First-principles data

crystal, space group, functional, remark, result
ordered Cd0.6Hg0.4Se0.6Te0.4, Cm, DFT-HSE06, -, unit-cell volume 629.6 Å³; number of atoms in the cell 20
LiCN4H2O, P-1, rVV10, -, unit-cell volume 181.0 Å³; number of formula units Z 2
SrCd2As2, P-3m1, SOGGA, -, unit-cell volume 123.9 Å³; number of atoms in the cell 5
Pt4Pd2V, C2/m, DFT-r2SCAN, -, unit-cell volume (Z = 2) 207.9 Å³; volume per atom 14.85 Å³
TiZrB4, P6/mmm, PET-MAD-S 1.6 (machine-learned potential), -, unit-cell volume 56.49 Å³; number of formula units Z 1
Zn4ScNaAs4, P2/m, DFT-r2SCAN, -, unit-cell volume (Z = 1) 195.0 Å³; volume per atom 19.50 Å³
TaVP2, Pmc2_1, N12, -, unit-cell volume 110.7 Å³; number of formula units Z 2; volume per atom 13.84 Å³
OsO4, I-42m, r2SCAN+D3(BJ), -, unit-cell volume (10 atoms) 155.4 Å³
OsSc2Mg3, P4/mmm, DFT-PBEsol, -, unit-cell volume 124.0 Å³; number of formula units Z 1; volume per atom 20.66 Å³
B1 CdO, -, PET-OMAD-S (machine-learned potential), -, unit-cell volume 103.7 Å³; number of formula units Z 4
hexagonal La2O2S, -, optB86b-vdW, -, unit-cell volume 97.84 Å³; number of formula units Z 1; volume per atom 19.57 Å³
ScCoTe, P6_3mc, DFT-r2SCAN, -, unit-cell volume 106.6 Å³; number of atoms in the cell 6; volume per atom 17.76 Å³
InNi4Zr, F-43m, DFT-r2SCAN, -, unit-cell volume 324.0 Å³; number of formula units Z 4
Ba3HgMn2(SO4)6, P312, r2SCAN+U, -, unit-cell volume (Z = 1) 520.6 Å³
Au3CuAg4Sb4, I-42m, MACE-MPA-0 (machine-learned potential), -, unit-cell volume (Z = 2) 517.7 Å³
TaZrSi, P4/nmm, DFT-r2SCAN, -, unit-cell volume 108.9 Å³; number of formula units Z 2
Au2RbK, Fm-3m, PBEsol+D3, -, unit-cell volume 451.2 Å³; number of formula units Z 4
AlAgLi2, F-43m, optB88-vdW, -, unit-cell volume (Z = 4) 254.3 Å³
LaI2Br, Cmcm, r2SCAN+rVV10, -, unit-cell volume (Z = 4) 594.9 Å³
LaScSe2, R3m, DFT-r2SCAN, -, unit-cell volume (hexagonal axes) 293.3 Å³; number of formula units Z 3
CoMn4, R-3m, DFT-r2SCAN, -, unit-cell volume (hexagonal axes) 199.7 Å³; number of atoms in the cell 15
SrSiP, R3, DFT-PBEsol, -, "unit-cell volume (hexagonal axes, Z = 12) 820.1 Å³; volume per atom 22.78 Å³"
Au3CsPCl, P3m1, PET-MAD-S 1.6+D3(BJ) (machine-learned potential), doubtful: it relaxed to a cell whose proportions differ from the given one's by over 8%, unit-cell volume (6 atoms) 169.1 Å³; volume per atom 28.18 Å³
Sr2SnZrO6, P4/mmm, PW91, -, unit-cell volume 143.5 Å³; number of atoms in the cell 10; volume per atom 14.35 Å³
B1-MoN, -, PET-OMAD-S (machine-learned potential), -, unit-cell volume 79.15 Å³; number of atoms in the cell 8
V3Ba2O8, Pba2, r2SCAN+U, -, unit-cell volume (Z = 2) 404.6 Å³
NbTaLu2O8, P2, SevenNet-0 (machine-learned potential), doubtful: it relaxed to a cell whose proportions differ from the given one's by over 8%, unit-cell volume 151.6 Å³; number of formula units Z 1; volume per atom 12.63 Å³
Hf4InGaC2, P-6m2, DFT-r2SCAN, -, unit-cell volume 135.1 Å³; number of formula units Z 1
InGaAl3Sb5, Cm, DFT-r2SCAN, -, unit-cell volume (20 atoms) 608.9 Å³
Mn20Al3B6, Fm-3m, DFT-PBE, -, unit-cell volume 1191 Å³; number of formula units Z 4
InYN2, P4/mmm, DFT-PBE, -, unit-cell volume 56.18 Å³; number of atoms in the cell 4
cubic CaSiO3 perovskite, Pm-3m, TM, -, unit-cell volume 45.94 Å³; number of atoms in the cell 5; volume per atom 9.187 Å³